[r²SCAN] GeVO2 (space group R-3m): unit-cell volume (hexagonal axes) = 142.7 Å³, number of atoms in the cell = 12
[PBE] V2HfMoSe8 (space group Cmmm): unit-cell volume = 544.1 Å³, number of formula units Z = 2
[r²SCAN] Sc2OsZn (space group P4/mmm): unit-cell volume = 70.24 Å³, number of atoms in the cell = 4, volume per atom = 17.56 Å³
[SevenNet-0 (machine-learned potential)] PbGeSTe (space group Cm) (remark: doubtful: it relaxed to a cell whose proportions differ from the given one's by over 8%): unit-cell volume (Z = 4) = 478.0 Å³
[PBEsol] Ti5MoMn6 (space group Immm): unit-cell volume = 304.7 Å³, number of formula units Z = 2
[r²SCAN] Sc2SnTe4 (space group R-3m): unit-cell volume (hexagonal axes, Z = 3) = 667.0 Å³, volume per atom = 31.76 Å³
[r²SCAN] K3PtH6 (space group P-3m1): unit-cell volume = 209.9 Å³, number of formula units Z = 1
[r²SCAN] VPtGa (space group P63/mmc) (remark: not the ground state; doubtful): unit-cell volume (Z = 2) = 85.97 Å³, volume per atom = 14.33 Å³